A neutral missing sulfur atom (site 5 of 5) in rhombohedral Zn7S5SeTe (space group R3m, rhombohedral) (relative to the pure elements, supercell of 42 atoms) was studied in PBEsol, where its E_f equals 3.70 eV.

Within r²SCAN, neutral interstitial oxygen in trigonal Li2TiN2 (space group P-3m1, trigonal) (relative to the pure elements, supercell of 45 atoms) (remark: doubtful) is found to have an E_f of 1.59 eV.

Within PET-OMAD-S (machine-learned potential), a neutral sulfur self-interstitial in trigonal Hf3NbS8 (space group P-3m1, trigonal) (relative to the pure elements, supercell of 36 atoms) (remark: doubtful: it includes the strain energy of another functional's geometry) is found to have an E_f of 1.16 eV.

A neutral missing oxygen atom (site 4 of 4) in trigonal Mg4SnSiO8 (space group P3m1, trigonal) (relative to the pure elements, supercell of 42 atoms) was studied in MACE-MPA-0+D3(BJ) (machine-learned potential), where its E_f equals 3.66 eV.

A neutral missing oxygen atom in β-TeO2 (space group Pbca, orthorhombic) (8c position, (x, y, z) = (0.14, 0.17, 0.97), oxygen-rich environment) was studied in r²SCAN+rVV10, where its E_f equals 2.73 eV.

A neutral missing sulfur atom in monoclinic NaLiSc2Hf4S12 (space group C2/m, monoclinic) (sulfur-rich environment) was studied in r²SCAN, where its E_f equals 4.32 eV.

A neutral ruthenium antisite on the zinc site (site 3 of 4) in tetragonal Ru2CuZn9 (space group P4/mmm, tetragonal) (relative to the pure elements, supercell of 48 atoms) was studied in r²SCAN, where its E_f equals 1.36 eV.

A neutral arsenic antisite on the iron site in monoclinic FeAsO4 (space group C2, monoclinic) (relative to the pure elements, supercell of 24 atoms) was studied in r²SCAN, where its E_f equals 2.10 eV.

Within MACE-MPA-0 (machine-learned potential), a neutral sodium antisite on the lutetium site in hexagonal NaCaLuH6 (space group P-6, hexagonal) (relative to the pure elements, supercell of 54 atoms) is found to have an E_f of 3.28 eV.

A neutral missing niobium atom in rhombohedral ZrNb3O6 (space group R-3, rhombohedral) (niobium-rich environment) was studied in r²SCAN, where its E_f equals 4.25 eV.

A neutral missing tellurium atom (site 1 of 2) in orthorhombic Pb7Se4Te3 (space group Immm, orthorhombic) (relative to the pure elements, supercell of 28 atoms) was studied in PBEsol, where its E_f equals 1.92 eV.

A neutral missing magnesium atom (site 2 of 2) in rhombohedral Mg2ScSbO6 (space group R3, rhombohedral) (relative to the pure elements, supercell of 40 atoms) was studied in SevenNet-l3i5 (machine-learned potential), where its E_f equals 7.35 eV.

Within r²SCAN+SOC, a neutral Nb vacancy (site 2 of 5) in Nb14VSn (space group P4/mmm) (32-atom cell, from the pure elements) is found to have an E_f of 2.30 eV.

Within N12, a neutral Au-on-V antisite in Hf2VAuC (space group P4/mmm) (30-atom cell, from the pure elements) (remark: doubtful: it includes the strain energy of another functional's geometry) is found to have an E_f of 1.14 eV.

Within r²SCAN+D3(BJ), neutral interstitial copper in orthorhombic Cd6SSe2Te3 (space group Pmm2, orthorhombic) (relative to the pure elements, supercell of 24 atoms) (remark: doubtful: it includes the strain energy of another functional's geometry) is found to have an E_f of 1.98 eV.

Within PBEsol, neutral interstitial nitrogen in cubic Au3In (space group Pm-3m, cubic) (32-site supercell, μ_Au at the Au-rich limit) (remark: doubtful) is found to have an E_f of 2.61 eV.